DFT results

At the r²SCAN level, a Ru3Ta gate electrode on HfSiO4 (remark: a learned potential made the glass; this method failed a lab check: effective work function on HfO₂) shows an effective gate work function φm,eff of 4.537 eV.

According to r²SCAN, a largely disordered HfPt gate electrode on HfSiO4, interfacial oxygen 2 nm⁻² (remark: a learned potential made the glass; this method failed its lab check) has an effective gate work function φm,eff of 4.026 eV.

According to r²SCAN, a Ca3W gate electrode on Al2O3 (remark: a learned potential made the glass; this method failed a lab check: effective work function on HfO₂) has an effective gate work function φm,eff of 3.262 eV.

According to r²SCAN, a crystalline Zr3TaN4 gate electrode on Al2O3 (remark: a learned potential made the glass; this method failed its lab check) has an effective gate work function φm,eff of 4.890 eV.

At the r²SCAN level, Zr3Ni on amorphous HfSiO4 (remark: a learned potential made the glass; this method failed a lab check: effective work function on HfO₂) shows an effective gate work function φm,eff of 3.983 eV.

At the r²SCAN level, MoW on amorphous ZrO2 (remark: a learned potential made the glass; this method failed a lab check: effective work function on HfO₂) shows an effective gate work function φm,eff of 3.944 eV.

At the r²SCAN level, a Pt3Hf gate electrode on Al2O3 (remark: a learned potential made the glass; this method failed a lab check: effective work function on HfO₂) shows an effective gate work function φm,eff of 4.889 eV.

At the r²SCAN level, a crystalline Nb3Ca gate electrode on Al2O3, interfacial oxygen 7 nm⁻² (remark: a learned potential made the glass; this method failed its lab check) shows an effective gate work function φm,eff of 3.385 eV.

According to r²SCAN, a crystalline Mo3WC4 gate electrode on HfSiO4, interfacial oxygen 4.5 nm⁻² (remark: a learned potential made the glass; this method failed its lab check) has an effective gate work function φm,eff of 4.711 eV.

At the r²SCAN level, an AlGa gate electrode on SiO2 (remark: a learned potential made the glass) shows an effective gate work function φm,eff of 4.05 eV, a vacuum work function of the electrode cleaved from the insulator of 4.15 eV and an unrelaxed interfacial separation energy per unit area of 0.650 J m⁻².

At the r²SCAN level, a crystalline NbWC2 gate electrode on ZrO2, interfacial oxygen 4.5 nm⁻² (remark: a learned potential made the glass; this method failed its lab check) shows an effective gate work function φm,eff of 3.989 eV.

According to r²SCAN, a crystalline Tc3Ir gate electrode on Al2O3, interfacial oxygen 2 nm⁻² (remark: a learned potential made the glass; this method failed its lab check) has an effective gate work function φm,eff of 4.965 eV.

According to r²SCAN, a crystalline VWC2 gate electrode on ZrO2, interfacial oxygen 4.5 nm⁻² (remark: a learned potential made the glass; this method failed its lab check) has an effective gate work function φm,eff of 4.218 eV.

According to r²SCAN, a largely disordered Ba3Re gate electrode on HfO2, interfacial oxygen 7 nm⁻² (remark: a learned potential made the glass; this method failed its lab check) has an effective gate work function φm,eff of 3.429 eV.

At the r²SCAN level, a Ca3Zn gate electrode on HfSiO4 (remark: a learned potential made the glass; this method failed a lab check: effective work function on HfO₂) shows an effective gate work function φm,eff of 3.619 eV.

According to r²SCAN, an In gate electrode on HfO2 (remark: a learned potential made the glass; this method failed a lab check: effective work function on HfO₂) has an effective gate work function φm,eff of 4.028 eV.

According to r²SCAN, a crystalline MoVC2 gate electrode on Al2O3, interfacial oxygen 4.5 nm⁻² (remark: a learned potential made the glass; this method failed its lab check) has an effective gate work function φm,eff of 4.382 eV.

According to r²SCAN, crystalline MoTaN2 on amorphous Al2O3 with 7 O/nm² between them (remark: a learned potential made the glass; this method failed its lab check) has an effective gate work function φm,eff of 5.457 eV.

According to r²SCAN, a largely disordered BeHf gate electrode on ZrO2 (remark: a learned potential made the glass; this method failed its lab check) has an effective gate work function φm,eff of 3.625 eV.

According to r²SCAN, crystalline Ta3Pt on amorphous ZrO2 with 2 O/nm² between them (remark: a learned potential made the glass; this method failed its lab check) has an effective gate work function φm,eff of 3.768 eV.

According to r²SCAN, a crystalline Ti3TaC4 gate electrode on ZrO2, interfacial oxygen 4.5 nm⁻² (remark: a learned potential made the glass; this method failed its lab check) has an effective gate work function φm,eff of 3.659 eV.